r2SCAN+rVV10 run on AgTaS3 in Cmcm, (021) surface plane (remark: perhaps lowered by a distortion) finished: surface energy = 0.52 J/m^2